Simulation summary

PET-OMAD-S (machine-learned potential) predicts that rhombohedral Ba<sub>2</sub>CaSi<sub>6</sub> (space group #148) has a unit-cell volume (hexagonal axes) of 633.4 Å³ and a number of formula units Z of 3. AM05 predicts that Ga5As4Sb (space group I-4m2) has a cell volume (20 atoms) of 478.2 Å³.